When the (110) surface of Cs4O (space group I41/amd) is calculated with r2SCAN+rVV10, the vacuum work function is 1.66 eV.
We ran r²SCAN on the (10-11) facet of layered hexagonal MgMoN2 (Mo termination above N) and found that its vacuum work function is 4.10 eV.
When the (100) facet of rock-salt GaAs (space group Fm-3m) is calculated with r²SCAN, the vacuum work function is 4.75 eV. Experimentally, GaAs (F-43m) has a work function of 4.38 eV (single crystal, (100) face, p-type).
We ran r²SCAN on the (110) facet of tetragonal In1 Ir2 Nb2 Sb1 (space group I-42d) (In1 Ir2 Nb2 Sb1 termination above In1 Ir2 Nb2 Sb1) and found that its vacuum work function is 4.30 eV.